Calculated properties

Calculations on PbZn3SSe3 in P3m1 with MACE-MPA-0 (machine-learned potential) yield a lowest zone-center optical phonon frequency (negative if imaginary) of 13.01 1/cm.
With optPBE-vdW, we obtain for Ba4N2HCl in R-3m a lowest zone-center optical phonon frequency (negative if imaginary) of 25.95 1/cm.
With LDA, we obtain for LiHfIrGe in F-43m a lowest zone-center optical phonon frequency (negative if imaginary) of 169.7 1/cm, an average high-frequency dielectric constant of 16.55, a n_avg (long-wavelength limit, mean over directions) of 4.068 and a double refraction (n_e − n_o) of 0.000.
With WC, we obtain for SrCuSeF in P4/nmm a lowest zone-center optical phonon frequency (negative if imaginary) of 59.03 1/cm.
With HSE06, we obtain for Zr2AuAs4 in P-4m2 a lowest zone-center optical phonon frequency (negative if imaginary) of 52.00 1/cm.
With PBEsol, we obtain for Ga2PN in P4/mmm a lowest zone-center optical phonon frequency (negative if imaginary) of -233.0 1/cm.
Calculations on rutile titanium dioxide with PBEsol yield a lowest zone-center optical phonon frequency (negative if imaginary) of 65.84 1/cm.
With r2SCAN, we obtain for barium disulfide (BaS2) in Immm a lowest zone-center optical phonon frequency (negative if imaginary) of 97.10 1/cm.
With r2SCAN, we obtain for Be2Mg2Se3Te in R3m a lowest zone-center optical phonon frequency (negative if imaginary) of 29.23 1/cm.
With r2SCAN, we obtain for ScMnAsO in P4/nmm a lowest zone-center optical phonon frequency (negative if imaginary) of 41.93 1/cm.
With SevenNet-l3i5 (machine-learned potential), we obtain for MoPd4 in I4/m (ε_biax = +2% in the (001) plane) a lowest zone-center optical phonon frequency (negative if imaginary) of 106.2 1/cm.
With r2SCAN, we obtain for Co2NiIn2 in R3m a lowest zone-center optical phonon frequency (negative if imaginary) of 105.5 1/cm.
Calculations on LaSc3S4 in Pm-3m (ε_biax = -1.5% in the (001) plane) with HSE12 yield a lowest zone-center optical phonon frequency (negative if imaginary) of 92.30 1/cm.
With HSE06, we obtain for Cu2GaAlSe4 in I-4 (+1.8% shear, axes [110] and [001]) a lowest zone-center optical phonon frequency (negative if imaginary) of 63.67 1/cm.
Calculations on Cd3Zn2Se2Te3 in R3m (-1.5% biaxial strain in the (0001) plane) with PBEsol yield a lowest zone-center optical phonon frequency (negative if imaginary) of 23.36 1/cm.
With r2SCAN, we obtain for Ga4As3Sb in P-4m2 a lowest zone-center optical phonon frequency (negative if imaginary) of 57.91 1/cm, an average lattice thermal conductivity at 300 K of 25.41 W m⁻¹ K⁻¹, a κ_lat ⊥ c at 300 K of 27.34 W m⁻¹ K⁻¹, a κ_L,c(300 K) of 21.56 W m⁻¹ K⁻¹ and a κ_l,avg (300 K, no isotope scattering) of 25.97 W m⁻¹ K⁻¹.